DFT results

compound; space group; case; functional; remark; result
monoclinic CaFe3O13P3; P21/m; 300 K; r2SCAN+U; -; "median free path ℓ of the phonons that carry heat 17 nm; v_median of heat-carrying phonons 3.0 km s⁻¹; median τ of heat-carrying phonons 5.7 ps"
orthorhombic CuMgO4Pt; Imma; -; r2SCAN meta-GGA; -; calculated E_gap with SO coupling 0.07 eV
Sr2As; R-3m; spin-orbit: if heavy; r2SCAN meta-GGA; -; 300 K resistivity of 8-nm-wide square nanowires from r2SCAN, corrected for spin-orbit interaction where applicable 81.5 μΩ cm
double perovskite Ba2DyO6Sb; -; Dy-on-Ba antisite defect; r2SCAN with HSE06 band edges; "further charges may be stable; 4f levels left out"; "trap level E_t − E_v (1+/1-) 4.24 eV; trap depth E_c − E_t (1+/1-) 1.40 eV; trap level E_t − E_v (1-/3-) 4.57 eV; trap depth E_c − E_t (1-/3-) 1.06 eV"
tetragonal MnSb2Sc; P4/nmm; -; r2SCAN meta-GGA; -; bulk modulus K 68 GPa
CdLu; -; film with its surfaces parallel to the (110) planes, approximately 13 Å thick; WC; -; DOS within ~0.2 eV of E_F 0.895 states/eV per atom
monoclinic O3PRb; P21/c; -; HSE06 hybrid DFT; -; calculated bandgap 7.14 eV
monoclinic NbS5V; P21/m; -; r2SCAN+rVV10; -; "average Bader charge of Nb 1.87 e; average Bader charge of V 1.56 e; average Bader charge of S -0.68 e"
monoclinic C9H7NO2; P21; -; r2SCAN+rVV10; -; "DOS effective mass m_d* of the conduction band 8.7 m_e; electron effective density of states (Nc) at room temperature 6.5e+20 cm⁻³; CB1–CB2 separation 0.00 eV; hole mass 3.8 m_e; m*_DOS,h 7.9 m_e; VB effective density of states at room temperature 5.6e+20 cm⁻³"
orthorhombic P4Re; Pbca; -; r2SCAN meta-GGA; -; electron band mass 1.70 m_e
MnRu3Ir12; P4/mmm; -; r2SCAN meta-GGA; -; "Mn 3d partial density of states at the Fermi level per eV per Mn atom 0.55; Ru 4d partial density of states at the Fermi level per eV per Ru atom 1.13; Ir 5d partial density of states at the Fermi level per eV per Ir atom 0.75"
rhombohedral AgBiSn2; R-3m; -; r2SCAN+rVV10; -; "colour parameter L* 93; CIELAB a* (+ red, − green) 0.00; color parameter b* 5; CIELAB chroma 5"
rhombohedral Co8GaHf3; R-3m; -; r2SCAN meta-GGA; -; E_f -0.24 eV atom⁻¹
orthorhombic GaTe2Y3; Immm; -; r2SCAN+rVV10; -; "imaginary part of the interband dielectric function at 0.5 eV 28; imaginary part of the interband dielectric function at 0.75 eV 21; imaginary part of the interband dielectric function at 1 eV 17; imaginary part of the interband dielectric function at 1.25 eV 16; imaginary part of the interband dielectric function at 1.5 eV 13; imaginary part of the interband dielectric function at 2 eV 9.6"
CaNiTi2O6; C2/c; -; r2SCAN+U; has imaginary modes; "frequency of the most unstable phonon mode -19 1/cm; upper limit of the phonon spectrum 871 1/cm; frequency of the highest longitudinal optical (LO) mode at the Γ point 871 1/cm"
double perovskite CrO6SbSr2; I4/m; -; r2SCAN+U; -; "number of electrons in occupied 3d states per Cr atom 4.1; centroid of the occupied Cr 3d PDOS (E_VBM = 0) -2.26 eV; number of electrons in occupied 5s states per Sb atom 0.6; centroid of the occupied Sb 5s PDOS (E_VBM = 0) -8.64 eV; number of electrons in occupied 5p states per Sb atom 1.0; centroid of the occupied Sb 5p PDOS (E_VBM = 0) -5.45 eV"
tetragonal Ni6SbSi; P4/mmm; Bi replacing Si, 1 of 4 replaced; r2SCAN+SOC; -; substitution energy 3.19 eV
orthorhombic B4RuSc; Pbam; -; r2SCAN meta-GGA; -; "colour parameter L* 74; CIELAB a* (+ red, − green) -4; color parameter b* 1; CIELAB chroma 5"
Mo2O4(P2O7); Pnma; interstitial Cu; HSE06 hybrid DFT; -; "trap level E_t − E_v (2+/1+) 2.08 eV; trap depth E_c − E_t (2+/1+) 2.14 eV; trap level E_t − E_v (1+/0) 3.56 eV; donor ionization energy (1+/0) 0.66 eV"
tetragonal LiN2U (001) surface; I41/amd; 11.0 Å slab; HSE06 hybrid DFT; doubtful; calculated bandgap 1.59 eV
ZnTe; F-43m; Cl on Te's site next to Cl on Te's site; r2SCAN meta-GGA; "the host may rearrange around Cl_Te–Cl_Te(0); the host may rearrange around Cl_Te–Cl_Te(-2)"; trap level E_t − E_v (0/2-) 1.78 eV
trigonal Cs2O7Pb2Ti2; P-3m1; -; r2SCAN shifted to the HSE06 gap + spin-orbit coupling; -; "long-wavelength index of refraction 1.92; high-frequency relative permittivity 3.70; refractive index at 589 nm 1.98; birefringence Δn at long wavelengths 0.092; 589 nm birefringence 0.110; Abbe number V_d 22"
orthorhombic Sc3Ti; Imm2; -; r2SCAN meta-GGA; -; "stiffness matrix element C11 109 GPa; stiffness matrix element C12 31.4 GPa; stiffness matrix element C13 45.7 GPa; stiffness matrix element C22 122 GPa; stiffness matrix element C23 29.5 GPa; stiffness matrix element C33 120 GPa"
monoclinic BCr2; C2/m; -; r2SCAN meta-GGA; -; total magnetic moment per atom 0.00 μB per atom